Computed values

At the DFT-r2SCAN level, LaGaAl2 (space group Cmcm) shows a plasma frequency of 3.55 eV, an rms electron group velocity at E_F of 5.95 ×10⁵ m/s, a bulk resistivity × electron mean free path of 25.0 ×10⁻¹⁶ Ω m², a smallest principal plasma frequency of 2.74 eV, a maximum plasma energy ħω_p of 4.72 eV and a resistivity–mean free path product along the best axis of 14.8 ×10⁻¹⁶ Ω m².
According to DFT-r2SCAN, tetragonal VCoIr2 intermetallic (space group P4/mmm, #123) has a plasma frequency of 4.05 eV, an rms electron group velocity at E_F of 3.72 ×10⁵ m/s, a bulk resistivity × electron mean free path of 12.4 ×10⁻¹⁶ Ω m², a smallest principal plasma frequency of 3.98 eV, a maximum plasma energy ħω_p of 4.20 eV and a resistivity–mean free path product along the best axis of 10.7 ×10⁻¹⁶ Ω m².
According to DFT-r2SCAN, orthorhombic MoCoNi2 intermetallic (space group Cmcm, #63) has a plasma frequency of 2.49 eV, an rms electron group velocity at E_F of 2.01 ×10⁵ m/s, a bulk resistivity × electron mean free path of 18.5 ×10⁻¹⁶ Ω m², a smallest principal plasma frequency of 2.00 eV, a maximum plasma energy ħω_p of 3.22 eV and a resistivity–mean free path product along the best axis of 12.8 ×10⁻¹⁶ Ω m².
According to DFT-r2SCAN, C15 LaMg2 (space group Fd-3m, #227) has a plasma frequency of 3.39 eV, an rms electron group velocity at E_F of 4.09 ×10⁵ m/s and a bulk resistivity × electron mean free path of 18.3 ×10⁻¹⁶ Ω m².
According to DFT-r2SCAN, SrLaAu (space group Cmcm) has a plasma frequency of 3.04 eV, an rms electron group velocity at E_F of 3.39 ×10⁵ m/s, a bulk resistivity × electron mean free path of 20.0 ×10⁻¹⁶ Ω m², a smallest principal plasma frequency of 2.46 eV, a maximum plasma energy ħω_p of 3.82 eV and a resistivity–mean free path product along the best axis of 13.7 ×10⁻¹⁶ Ω m².
At the DFT-r2SCAN level, Mg3Pd2Au (space group P4/mmm) shows a plasma frequency of 7.01 eV, an rms electron group velocity at E_F of 9.70 ×10⁵ m/s, a bulk resistivity × electron mean free path of 10.3 ×10⁻¹⁶ Ω m², a smallest principal plasma frequency of 6.57 eV, a maximum plasma energy ħω_p of 7.84 eV and a resistivity–mean free path product along the best axis of 9.48 ×10⁻¹⁶ Ω m².
According to DFT-r2SCAN, hexagonal Zr3IrAu2Zn3 intermetallic (space group P-62m, #189) has a plasma frequency of 3.02 eV, an rms electron group velocity at E_F of 3.49 ×10⁵ m/s, a bulk resistivity × electron mean free path of 21.7 ×10⁻¹⁶ Ω m², a smallest principal plasma frequency of 2.28 eV, a maximum plasma energy ħω_p of 4.13 eV and a resistivity–mean free path product along the best axis of 11.3 ×10⁻¹⁶ Ω m².
At the DFT-r2SCAN level, orthorhombic Mg2Ag3Ga intermetallic (space group Cmmm, #65) shows a plasma frequency of 7.01 eV, an rms electron group velocity at E_F of 12.1 ×10⁵ m/s, a bulk resistivity × electron mean free path of 12.6 ×10⁻¹⁶ Ω m², a smallest principal plasma frequency of 6.25 eV, a maximum plasma energy ħω_p of 7.55 eV and a resistivity–mean free path product along the best axis of 11.1 ×10⁻¹⁶ Ω m².
According to DFT-r2SCAN, B19 PtTi (space group Pmma, #51) has a plasma frequency of 4.05 eV, an rms electron group velocity at E_F of 3.64 ×10⁵ m/s, a bulk resistivity × electron mean free path of 12.5 ×10⁻¹⁶ Ω m², a smallest principal plasma frequency of 3.23 eV, a maximum plasma energy ħω_p of 4.92 eV and a resistivity–mean free path product along the best axis of 8.57 ×10⁻¹⁶ Ω m².
At the DFT-r2SCAN level, rock salt LaO shows a plasma frequency of 6.75 eV, an rms electron group velocity at E_F of 7.60 ×10⁵ m/s and a bulk resistivity × electron mean free path of 8.77 ×10⁻¹⁶ Ω m².